First-principles data

compound  symmetry  system  functional  superconducting temperature by isotropic Eliashberg theory [K]
NbTcSi  P-62m, #189  spin-orbit: if heavy  isotropic Eliashberg theory in r2SCAN  13.0